{"formula": "NaLiNbBr6", "sg": "#163", "xc": "r²SCAN+rVV10", "other spins edge below the valence band top [eV]": 1.76, "other spins edge above the conduction band bottom [eV]": 0.47}
{"formula": "BiAuO3", "sg": "#57", "xc": "r²SCAN", "bulk modulus [GPa]": 89}
{"formula": "InGaZnO4", "sg": "#10", "case": "Hf_{In}–V_{O}, an ordered alloy", "xc": "r²SCAN", "transition level above valence band (+3/+1) [eV]": 1.46}
{"formula": "B1 RbF", "xc": "PBE0", "computed smallest direct gap [eV]": 8.642, "experimental value": "band gap 10.3 eV (rock salt, mostly low-temperature values)"}
{"formula": "Rb2CuPuBr6", "sg": "#12", "xc": "r²SCAN+rVV10", "energy above hull [meV/atom]": 58, "cohesive energy [eV/atom]": 3.47, "density [g/cm³]": 4.85, "formation energy with spin-orbit coupling [eV/atom]": -1.627}
{"formula": "CuAlGeS4", "sg": "#82", "case": "point defect Ge_{Al}", "xc": "r²SCAN with HSE06 band edges", "emission width at 300 K (hole capture at charge 0) [eV]": 0.42}
{"formula": "MnCrTe4", "sg": "P2/m", "xc": "r²SCAN+rVV10", "elastic constant (C11) [GPa]": 40.1, "elastic constant (C12) [GPa]": 27.1, "elastic constant (C13) [GPa]": 27.9, "elastic constant (C22) [GPa]": 74.0, "elastic constant (C23) [GPa]": 23.5, "elastic constant (C33) [GPa]": 74.1}
{"formula": "fredrikssonite (Mg2MnO2(BO3))", "xc": "r²SCAN+U", "distance to the next valence band of its spin [eV]": 0.00}
{"formula": "AuSn4Te2Se", "sg": "#10", "xc": "r²SCAN+rVV10", "nearest neighbours (Au–Sn) [Å]": 2.83, "nearest neighbours (Sn–Se) [Å]": 2.94, "nearest neighbours (Sn–Te) [Å]": 3.09}
{"formula": "SrAu2Al3", "sg": "P6/mmm", "xc": "PET-OMAD-S (machine-learned potential)", "volume [Å³/atom]": 19.4}
{"formula": "La2PS", "sg": "#59", "xc": "r²SCAN+rVV10", "states at the Fermi level per eV per atom of its element (La 5d)": 0.52, "states at the Fermi level per eV per atom of its element (La 4f)": 0.096, "states at the Fermi level per eV per atom of its element (P 3p)": 0.079, "states at the Fermi level per eV per atom of its element (S 3p)": 0.048}
{"formula": "BaMgCuGe2", "sg": "#119", "xc": "r²SCAN", "elastic constant (C11) [GPa]": 108, "elastic constant (C12) [GPa]": 36.0, "elastic constant (C13) [GPa]": 36.7, "elastic constant (C33) [GPa]": 94.1, "elastic constant (C44) [GPa]": 51.6, "elastic constant (C66) [GPa]": 38.5}
{"formula": "Ra2CeAg5S6", "sg": "#12", "xc": "HSE", "computed least direct gap [eV]": 2.37}
{"formula": "Zr3Si2", "sg": "#127", "case": "(100) surface plane", "xc": "r²SCAN", "work function [eV]": 3.63}
{"formula": "ThRh2Si2", "sg": "I4/mmm", "xc": "r²SCAN", "states at Fermi level with spin-orbit coupling [per eV per atom]": 0.54}
{"formula": "C7H6BrNO", "sg": "#19", "xc": "r²SCAN+rVV10", "electrons per atom (filled shells, N 2p)": 3.2, "band centre from the valence band top (filled shells, N 2p) [eV]": -4.50, "electrons per atom (filled shells, Br 4p)": 5.0, "band centre from the valence band top (filled shells, Br 4p) [eV]": -2.64}